DFT results

Task: estimate the r²SCAN result for BCuLaO5Ra in P4bm, no. 100.
Answer: unit cell volume 241.0 Å³ and number of atoms in the cell 18

Task: estimate the PBEsol+D3(BJ) result for GeSSe in P3m1, no. 156.
Answer: volume of the unit cell (3 atoms) 58.79 Å³ and volume per atom 19.60 Å³